Simulation summary

derived from r2SCAN and from the RPA on formation and cohesion (on r2SCAN's orbitals) gives orthorhombic Sr4Pd3Ge in Pmm2, no. 25 a formation energy difference (RPA − DFT) of 0.028 eV/atom.